* ScNbSi<sub>2</sub>O<sub>8</sub> [#119]: r2SCAN rms displacement at 298 K (Sc, c) 0.059 Å, rms displacement at 298 K (Sc, perpendicular to c) 0.057 Å, rms displacement at 298 K (Nb, c) 0.047 Å, rms displacement at 298 K (Nb, perpendicular to c) 0.050 Å, rms displacement at 298 K (Si, c) 0.047 Å, rms displacement at 298 K (Si, perpendicular to c) 0.056 Å
* Y2Si2O7 [P21/m]: r2SCAN rms displacement at 298 K (O, a) 0.083 Å, rms displacement at 298 K (O, b) 0.084 Å, rms displacement at 298 K (O, c) 0.084 Å
* CsSb(PO4)2 [P-3]: r2SCAN rms displacement at 298 K (O, c) 0.119 Å, rms displacement at 298 K (O, perpendicular to c) 0.099 Å
* SrAg<sub>2</sub>O<sub>4</sub> [#88]: r2SCAN rms displacement at 298 K (Ag, c) 0.061 Å, rms displacement at 298 K (Ag, perpendicular to c) 0.075 Å, rms displacement at 298 K (Sr, c) 0.079 Å, rms displacement at 298 K (Sr, perpendicular to c) 0.085 Å, rms displacement at 298 K (O, c) 0.076 Å, rms displacement at 298 K (O, perpendicular to c) 0.094 Å
* KV(SO4)2 [R-3]: r2SCAN+U rms displacement at 298 K (K, c) 0.203 Å, rms displacement at 298 K (K, perpendicular to c) 0.140 Å, rms displacement at 298 K (V, c) 0.120 Å, rms displacement at 298 K (V, perpendicular to c) 0.075 Å, rms displacement at 298 K (S, c) 0.112 Å, rms displacement at 298 K (S, perpendicular to c) 0.083 Å
* Rb2In3 [I4/mmm]: r2SCAN rms displacement at 298 K (Rb, c) 0.196 Å, rms displacement at 298 K (Rb, perpendicular to c) 0.223 Å, rms displacement at 298 K (In, c) 0.234 Å, rms displacement at 298 K (In, perpendicular to c) 0.150 Å
* cuspidine-type La<sub>4</sub>Ga<sub>2</sub>O<sub>9</sub>: r2SCAN rms displacement at 298 K (O, a) 0.097 Å, rms displacement at 298 K (O, b) 0.093 Å, rms displacement at 298 K (O, c) 0.102 Å
* KFeCl3 [Pnma]: r2SCAN+U rms displacement at 298 K (K, a) 0.166 Å, rms displacement at 298 K (K, b) 0.138 Å, rms displacement at 298 K (K, c) 0.151 Å, rms displacement at 298 K (Fe, a) 0.126 Å, rms displacement at 298 K (Fe, b) 0.113 Å, rms displacement at 298 K (Fe, c) 0.122 Å
* BaSnS<sub>3</sub> [#62]: r2SCAN+rVV10 rms displacement at 298 K (Ba, a) 0.105 Å, rms displacement at 298 K (Ba, b) 0.087 Å, rms displacement at 298 K (Ba, c) 0.102 Å, rms displacement at 298 K (Sn, a) 0.095 Å, rms displacement at 298 K (Sn, b) 0.087 Å, rms displacement at 298 K (Sn, c) 0.091 Å
* LaMgCuP<sub>2</sub> [#156]: r2SCAN rms displacement at 298 K (P, c) 0.083 Å, rms displacement at 298 K (P, perpendicular to c) 0.080 Å
* Ca<sub>2</sub>Ga<sub>2</sub>Se<sub>2</sub>S<sub>3</sub> [#164]: r2SCAN+rVV10 rms displacement at 298 K (Ca, c) 0.104 Å, rms displacement at 298 K (Ca, perpendicular to c) 0.096 Å, rms displacement at 298 K (Ga, c) 0.104 Å, rms displacement at 298 K (Ga, perpendicular to c) 0.103 Å, rms displacement at 298 K (Se, c) 0.106 Å, rms displacement at 298 K (Se, perpendicular to c) 0.097 Å
* Mg<sub>2</sub>NiO<sub>3</sub> [#12]: r2SCAN+U rms displacement at 298 K (O, a) 0.064 Å, rms displacement at 298 K (O, b) 0.063 Å, rms displacement at 298 K (O, c) 0.064 Å
* YIn<sub>2</sub>AlS<sub>6</sub> [#15]: r2SCAN+rVV10 rms displacement at 298 K (Y, a) 0.155 Å, rms displacement at 298 K (Y, b) 0.105 Å, rms displacement at 298 K (Y, c) 0.098 Å, rms displacement at 298 K (In, a) 0.124 Å, rms displacement at 298 K (In, b) 0.110 Å, rms displacement at 298 K (In, c) 0.120 Å
* PbInBr<sub>3</sub> [#11]: r2SCAN+rVV10 rms displacement at 298 K (Pb, a) 0.158 Å, rms displacement at 298 K (Pb, b) 0.136 Å, rms displacement at 298 K (Pb, c) 0.196 Å, rms displacement at 298 K (In, a) 0.207 Å, rms displacement at 298 K (In, b) 0.205 Å, rms displacement at 298 K (In, c) 0.245 Å
* cubanite (CuFe2S3) [Pnma]: r2SCAN rms displacement at 298 K (S, a) 0.103 Å, rms displacement at 298 K (S, b) 0.102 Å, rms displacement at 298 K (S, c) 0.099 Å
* CsHoCdTe<sub>3</sub> [#63]: r2SCAN+rVV10 rms displacement at 298 K (Cd, a) 0.127 Å, rms displacement at 298 K (Cd, b) 0.153 Å, rms displacement at 298 K (Cd, c) 0.116 Å, rms displacement at 298 K (Te, a) 0.114 Å, rms displacement at 298 K (Te, b) 0.125 Å, rms displacement at 298 K (Te, c) 0.113 Å
* LaCoB3O7 [Cmme]: r2SCAN+U rms displacement at 298 K (La, a) 0.063 Å, rms displacement at 298 K (La, b) 0.068 Å, rms displacement at 298 K (La, c) 0.071 Å, rms displacement at 298 K (Co, a) 0.074 Å, rms displacement at 298 K (Co, b) 0.056 Å, rms displacement at 298 K (Co, c) 0.054 Å
* MoRu<sub>3</sub> [#187]: r2SCAN rms displacement at 298 K (Mo, c) 0.063 Å, rms displacement at 298 K (Mo, perpendicular to c) 0.067 Å, rms displacement at 298 K (Ru, c) 0.058 Å, rms displacement at 298 K (Ru, perpendicular to c) 0.054 Å
* CaMg<sub>2</sub>BiAs [#156]: r2SCAN+rVV10 rms displacement at 298 K (Ca, c) 0.106 Å, rms displacement at 298 K (Ca, perpendicular to c) 0.112 Å, rms displacement at 298 K (Mg, c) 0.108 Å, rms displacement at 298 K (Mg, perpendicular to c) 0.108 Å, rms displacement at 298 K (Bi, c) 0.096 Å, rms displacement at 298 K (Bi, perpendicular to c) 0.101 Å
* NiMn<sub>2</sub>O<sub>8</sub> [#147]: r2SCAN+U+rVV10 rms displacement at 298 K (Ni, c) 0.114 Å, rms displacement at 298 K (Ni, perpendicular to c) 0.090 Å, rms displacement at 298 K (Mn, c) 0.105 Å, rms displacement at 298 K (Mn, perpendicular to c) 0.094 Å, rms displacement at 298 K (O, c) 0.137 Å, rms displacement at 298 K (O, perpendicular to c) 0.123 Å
* MgTiRh<sub>4</sub>Zn<sub>2</sub> [#123]: r2SCAN rms displacement at 298 K (Mg, c) 0.075 Å, rms displacement at 298 K (Mg, perpendicular to c) 0.076 Å, rms displacement at 298 K (Ti, c) 0.073 Å, rms displacement at 298 K (Ti, perpendicular to c) 0.072 Å, rms displacement at 298 K (Rh, c) 0.067 Å, rms displacement at 298 K (Rh, perpendicular to c) 0.067 Å
* CsDyCdTe<sub>3</sub> [#63]: r2SCAN+rVV10 rms displacement at 298 K (Cd, a) 0.128 Å, rms displacement at 298 K (Cd, b) 0.153 Å, rms displacement at 298 K (Cd, c) 0.117 Å, rms displacement at 298 K (Te, a) 0.114 Å, rms displacement at 298 K (Te, b) 0.125 Å, rms displacement at 298 K (Te, c) 0.114 Å
* monoclinic potassium gadolinium tungstate: r2SCAN rms displacement at 298 K (W, a) 0.069 Å, rms displacement at 298 K (W, b) 0.066 Å, rms displacement at 298 K (W, c) 0.068 Å, rms displacement at 298 K (O, a) 0.095 Å, rms displacement at 298 K (O, b) 0.091 Å, rms displacement at 298 K (O, c) 0.093 Å
* La<sub>2</sub>Bi [#139]: r2SCAN+rVV10 rms displacement at 298 K (La, c) 0.097 Å, rms displacement at 298 K (La, perpendicular to c) 0.106 Å, rms displacement at 298 K (Bi, c) 0.094 Å, rms displacement at 298 K (Bi, perpendicular to c) 0.096 Å